Computed values

Task: estimate the r2SCAN+rVV10 result for the ZnCO₃ (101̄4)/GeSe (100) interface.
Answer: work of separation (WoS) 0.35 J/m2, shortest interfacial contact distance 2.83 Å and interface dipole 0.00 eV

Task: estimate the PBEsol+D3(BJ) result for Li₂AgPO₄ [I4̄2m] (remark: doubtful: it includes the strain energy of another functional's geometry).
Answer: ΔH_f -1.99 eV atom⁻¹